We ran r²SCAN on the magnesium interstitial (Mgᵢ) in non-crystalline O-Sn (33.3 at.% Sn, balance O) (averaged over sites, EF − Ev = 0, μ(Mg) = E(hcp Mg) per atom) (remark: the same calculation in HSE06 failed its lab check; a learned potential made the glass) and found that its formation energy in charge state +2 is -6.36 eV.

When the neutral fluorine vacancy (V_{F}) in sodium fluoride (NaF) (rock-salt, neutral, unpaired electrons: 1) is calculated with CCSD(T) embedded in RPA+ (remark: not checked against measurements), the formation energy with respect to 1/2 F₂ in the gas phase is 7.17 eV.

When lanthanum-site iridium (Ir_{La}) in non-crystalline O-La (40 at.% La, balance O) (site-averaged, EF at VBM, μ from fcc Ir and dhcp La) is calculated with r²SCAN (remark: the same calculation in HSE06 failed its lab check; a learned potential made the glass), the formation energy in charge state +2 is 5.11 eV, the formation energy in charge state +1 is 6.38 eV, the formation energy in charge state 0 is 7.79 eV, the formation energy in charge state -1 is 9.58 eV and the formation energy in charge state -2 is 12.10 eV.

We ran r²SCAN on interstitial F in amorphous Hf2Si2O5N2 (mean over sites, Fermi level at the valence band's top, against F2 molecules) (remark: the same calculation in HSE06 failed its lab check in oxides; a learned potential made the glass) and found that its formation energy in charge state 0 is -2.36 eV and its formation energy in charge state -1 is -2.06 eV.

When the chlorine interstitial (Clᵢ) in non-crystalline O-Zr-Si (16.7 at.% Zr and 16.7 at.% Si, balance O) (site average at EF = Ev, μ from the Cl₂ molecule) is calculated with r²SCAN (remark: the same calculation in HSE06 failed its lab check; a learned potential made the glass), the formation energy in charge state +1 is -0.67 eV, the formation energy in charge state 0 is 0.72 eV and the formation energy in charge state -1 is 1.48 eV.

When oxygen-site hydrogen (H_{O}) in non-crystalline O-In (40 at.% In, balance O) (mean of the individual site values, EF at the valence band top, Δμ = 0 relative to the H₂ and O₂ molecules) is calculated with r²SCAN (remark: the same calculation in HSE06 failed its lab check; a learned potential made the glass), the formation energy in charge state +1 is 1.29 eV.

We ran HSE06 on the chlorine interstitial (Clᵢ) in non-crystalline O-W (25 at.% W, balance O) (site average at EF = Ev, μ from the Cl₂ molecule) (remark: this method failed its lab check; a learned potential made the glass) and found that its formation energy in charge state +1 is -1.69 eV, its formation energy in charge state 0 is 1.02 eV and its formation energy in charge state -1 is 2.38 eV.

When titanium-site lutetium (Lu_{Ti}) in non-crystalline O-Ti (33.3 at.% Ti, balance O) (site-averaged, EF at the VBM, relative to hcp Lu and ω-Ti) is calculated with r²SCAN (remark: the same calculation in HSE06 failed its lab check; a learned potential made the glass), the formation energy in charge state 0 is 1.15 eV and the formation energy in charge state -1 is 1.47 eV.